Calculated properties

Crystal, Space group, Method, Result
A15 InNb3, -, "r2SCAN, harmonic", "lowest optical phonon at Γ (negative if imaginary) by r2SCAN 71 cm⁻¹; highest phonon at Γ without the LO shift by r2SCAN 198 cm⁻¹; lowest phonon among the waves that double the cell (negative if imaginary) by r2SCAN -57 cm⁻¹; most imaginary phonon (negative, or 0 if there is none) by r2SCAN -57 cm⁻¹; top of the phonon spectrum by r2SCAN 200 cm⁻¹"
HfRaO3, "Pm-3m, cubic", "r2SCAN, harmonic", "lowest optical phonon at Γ (negative if imaginary) by r2SCAN 113 cm⁻¹; highest phonon at Γ without the LO shift by r2SCAN 475 cm⁻¹; lowest phonon among the waves that double the cell (negative if imaginary) by r2SCAN 77 cm⁻¹; most imaginary phonon (negative, or 0 if there is none) by r2SCAN 0 cm⁻¹; top of the phonon spectrum by r2SCAN 776 cm⁻¹; mean phonon frequency by r2SCAN 276 cm⁻¹"